Simulation summary

formula; symmetry; method; result
RbPb2Cl5; P21/c, monoclinic; r2SCAN+D3; "unit cell volume 893.8 Å³; number of atoms in the cell 32"
Cs2PtC2; P-3m1, trigonal; r2SCAN; "unit cell volume 146.8 Å³; number of atoms in the cell 5"
CaMoF6; Fm-3m, cubic; SevenNet-0 (machine-learned potential); "unit cell volume 623.3 Å³; number of formula units Z 4; volume per atom 19.48 Å³"
WAu; Pm-3m, cubic; SevenNet-l3i5 (machine-learned potential); unit cell volume (2 atoms) 34.04 Å³
Hg4ZnSeTe4; I-4m2; PET-OMAD-S (machine-learned potential); "unit cell volume (20 atoms) 641.2 Å³; volume per atom 32.06 Å³"
KAgZrF6; P312, trigonal; SCAN+rVV10; "unit cell volume 157.6 Å³; number of formula units Z 1"
Ba2AuN; R3m, rhombohedral; MACE-MPA-0 (machine-learned potential); "unit cell volume (hexagonal axes) 349.4 Å³; number of formula units Z 3"
HT-TiPtGe; Pnma, orthorhombic; r2SCAN; "unit cell volume 186.8 Å³; number of atoms in the cell 12"
K2MnS2; Ibam; MACE-MPA-0+D3(BJ) (machine-learned potential); unit cell volume (Z = 4) 535.3 Å³
LiCo3O6; C2/m, monoclinic; r2SCAN+U; "unit cell volume (20 atoms) 197.4 Å³; volume per atom 9.870 Å³"
SrCu4O3; I-4, tetragonal; r2SCAN; "unit cell volume 241.8 Å³; number of atoms in the cell 16"
TmAuMo2O8; Pmmn; HSE06; "unit cell volume 434.2 Å³; number of atoms in the cell 24; volume per atom 18.09 Å³"
Al3As2Sb; I-4m2, tetragonal; r2SCAN; "unit cell volume (Z = 2) 299.6 Å³; volume per atom 24.97 Å³"
CaLa2InS; P4/mmm; BLYP+U; unit cell volume (Z = 1) 170.1 Å³
LaTi2SbO6; Cm, monoclinic; PBEsol; unit cell volume (20 atoms) 246.2 Å³
AlSb; -; optB88-vdW; unit cell volume (Z = 4) 241.6 Å³
ZnGePSb; Cc; r2SCAN; "unit cell volume 380.7 Å³; number of atoms in the cell 16; volume per atom 23.80 Å³"
Cd3MgSe4; R3m, rhombohedral; PBEsol; "unit cell volume (hexagonal axes) 663.0 Å³; number of formula units Z 3"
Tl2TeBr6; I4/m, tetragonal; r2SCAN+rVV10; "unit cell volume 582.3 Å³; number of formula units Z 2; volume per atom 32.35 Å³"
CaScIn; Pnma; r2SCAN; unit cell volume (Z = 4) 336.8 Å³
Li5MgPbBi; R3m; HSE06; "unit cell volume (hexagonal axes) 465.6 Å³; number of formula units Z 3"
Cr2Sn; P4/nmm; r2SCAN+rVV10; "unit cell volume (Z = 2) 105.2 Å³; volume per atom 17.54 Å³"
AcGaO3; R-3c; r2SCAN; "unit cell volume (hexagonal axes, 30 atoms) 369.6 Å³; volume per atom 12.32 Å³"
K3Na3NiF8; R-3m, rhombohedral; r2SCAN+U; "unit cell volume (hexagonal axes, Z = 3) 695.2 Å³; volume per atom 15.45 Å³"